crystal & space group & functional & electric field gradient (EFG) V$_{zz}$ at cesium nuclei [×10²¹ V/m²] & electric field gradient asymmetry η at the cesium nucleus & absolute value of eQV_zz/h at the cesium nucleus [MHz] & highest Cs NQR frequency [MHz] & electric field gradient (EFG) V$_{zz}$ at sodium nuclei [×10²¹ V/m²] & electric field gradient asymmetry η at the sodium nucleus \\
\hline
cesium sodium neptunium bromide (CsNaNpBr$_6$) & P$\bar{3}$1c & r2SCAN+U & -3.60 & 0.00 & 0.299 & 0.064 & 0.104 & 0.00 \\